Simulation summary

r2SCAN meta-GGA run on tetragonal BaCu2V2O8 (I-42d), evaluated at temperature T = 300 K finished: median phonon MFP for thermal transport = 19 nm, median vg (heat carriers) = 2.2 km/s, τ_median of heat-conducting phonons = 9.7 ps
a dielectric-dependent hybrid with spin–orbit coupling run on junction between PbSnO3 and CaZrO3, pseudomorphic on SrSn0.5Ti0.5O3(001) finished: valence band offset Ev(PbSnO3) − Ev(CaZrO3) = 0.824 eV, theoretical bandgap of PbSnO3 = 3.190 eV, theoretical bandgap of CaZrO3 = 6.181 eV